formula  symmetry  method  valence-band separation Ev1 − Ev2 within the VBM spin channel [eV]
RaNp(PO4)2  C2/c  r²SCAN  0.00
MnO(SO4)  Pnma  r2SCAN+U  0.00
Gd1 P1 S4  I4₁/acd  r²SCAN  0.00
Ra₂Cu₂CmNbO₈  P4/mmm  r²SCAN  0.16
Am1 F7 Ta1  P2₁/m  r²SCAN  0.00
beta-FeMoO₄  -  r2SCAN+U  0.04
Au1 F6 Sr1  P-1  r²SCAN  1.18
Cr1 In3 Mg2 S8  R-3m  r²SCAN  0.00